CrAs<sub>2</sub> (P-6m2)
functional: MACE-MPA-0 (machine-learned potential)
remark: doubtful: it relaxed to a cell whose proportions differ from the given one's by over 8%
lowest optical phonon at the zone centre (negative if imaginary): 106.9 cm⁻¹

SbTe (I4/mmm)
functional: DFT-HSE06
lowest optical phonon at the zone centre (negative if imaginary): 57.23 cm⁻¹

V<sub>2</sub>Fe (P-3m1), external pressure of 5 GPa
functional: HISS
lowest optical phonon at the zone centre (negative if imaginary): 279.5 cm⁻¹

TaNb2Mn (Immm)
functional: DFT-PBEsol
lowest optical phonon at the zone centre (negative if imaginary): 141.3 cm⁻¹

MgV<sub>2</sub>Se<sub>4</sub> (C2/m)
functional: DFT-r2SCAN
remark: doubtful: a missing or small moment may come from starting with too little spin, or none
lowest optical phonon at the zone centre (negative if imaginary): 93.80 cm⁻¹

MoAs (P6<sub>3</sub>/mmc)
functional: DFT-HSE06
lowest optical phonon at the zone centre (negative if imaginary): 105.1 cm⁻¹

LaCr<sub>2</sub>Si<sub>2</sub>C (P4/mmm), uniaxially strained by +1% along [001], zero transverse strain
functional: DFT-r2SCAN
lowest optical phonon at the zone centre (negative if imaginary): 158.9 cm⁻¹

Heusler LuPd<sub>2</sub>Sn
functional: MACE-MPA-0 (machine-learned potential)
lowest optical phonon at the zone centre (negative if imaginary): 75.01 cm⁻¹

NaAlSe<sub>2</sub> (C2/c), (001)-plane biaxial strain: -1.6%
functional: DFT-r2SCAN
lowest optical phonon at the zone centre (negative if imaginary): 63.38 cm⁻¹

HfZn<sub>2</sub>Ge (P4/mmm)
functional: DFT-HSE06
lowest optical phonon at the zone centre (negative if imaginary): 113.2 cm⁻¹

Zn<sub>5</sub>S<sub>2</sub>Se<sub>3</sub> (Imm2)
functional: DFT-PBEsol
lowest optical phonon at the zone centre (negative if imaginary): 54.65 cm⁻¹
mean lattice thermal conductivity at 300 K: 15.73 W/(m K)
mean lattice thermal conductivity at 300 K with a single isotope of each element: 16.36 W/(m K)

Sn<sub>2</sub>ZnS<sub>3</sub> (I4/mmm)
functional: r2SCAN+rVV10
lowest optical phonon at the zone centre (negative if imaginary): -140.4 cm⁻¹

GaAlPSb (Pmc21)
functional: PET-OMAD-S (machine-learned potential)
lowest optical phonon at the zone centre (negative if imaginary): 52.09 cm⁻¹

FrCsTiCl<sub>6</sub> (F-43m)
functional: r2SCAN+D3(BJ)-ATM
lowest optical phonon at the zone centre (negative if imaginary): 48.97 cm⁻¹
mean electronic relative permittivity: 3.091
long-wavelength refractive index (mean over directions): 1.758
birefringence (extraordinary less ordinary index): 0.000

CaAgN (P42/mmc)
functional: DFT-PBEsol
lowest optical phonon at the zone centre (negative if imaginary): -82.53 cm⁻¹

Al<sub>2</sub>In<sub>2</sub>P<sub>3</sub>As (P3m1)
functional: BEEF-vdW
lowest optical phonon at the zone centre (negative if imaginary): 46.70 cm⁻¹

wurtzite GaP, (11-20)-plane biaxial strain: +3%
functional: DFT-r2SCAN
lowest optical phonon at the zone centre (negative if imaginary): 85.48 cm⁻¹
mean lattice thermal conductivity at 300 K: 68.17 W/(m K)
lattice thermal conductivity across the c axis at 300 K: 71.83 W/(m K)
mean lattice thermal conductivity at 300 K with a single isotope of each element: 72.32 W/(m K)
experimental value: unstrained GaP (zincblende, F-43m): thermal conductivity 110 W/(m K) (298 K)

RbNaAuSb (Ama2)
functional: DFT-PBEsol
lowest optical phonon at the zone centre (negative if imaginary): 32.74 cm⁻¹

AuSn2Sb (R-3m), +3% biaxial strain in the (0001) plane
functional: DFT-HSE06
lowest optical phonon at the zone centre (negative if imaginary): 59.98 cm⁻¹

B19 WIr, (100) biaxial strain, ε<sub>∥</sub> = +1.5%, ε<sub>⊥</sub> = 0
functional: PET-OMat-S (machine-learned potential)
lowest optical phonon at the zone centre (negative if imaginary): 79.36 cm⁻¹

PdGeS<sub>4</sub> (P2/m), external pressure of 2 GPa
functional: r2SCAN+rVV10
lowest optical phonon at the zone centre (negative if imaginary): 128.6 cm⁻¹

LaYGaSn (Amm2)
functional: MACE-MPA-0 (machine-learned potential)
lowest optical phonon at the zone centre (negative if imaginary): 62.06 cm⁻¹

monoclinic Cu3RuF7 (Cm)
functional: SevenNet-l3i5 (machine-learned potential)
lowest optical phonon at the zone centre (negative if imaginary): 51.21 cm⁻¹

ZrAuCu<sub>4</sub> (F-43m)
functional: PET-MAD-S 1.6 (machine-learned potential)
lowest optical phonon at the zone centre (negative if imaginary): 100.8 cm⁻¹